{"compound": "rhombohedral KHoO2", "space_group": "R-3m", "method": "the Bethe-Salpeter equation for an X-ray absorption spectrum (on r²SCAN's bands)", "cross-section at the first peak of the O K edge by the Bethe-Salpeter equation [Mb]": 2.19}